Formula	Symmetry	Functional	E above hull [meV atom⁻¹]	Cohesive energy per atom [eV/atom]	DOS at the Fermi level [per eV per atom]	Bare electronic specific heat coefficient γ [mJ/(mol K²)]	Mass density [g/cm3]
orthorhombic Ga8NiCo2	Cmmm, #65	r²SCAN	67	3.52	0.48	12.5	7.10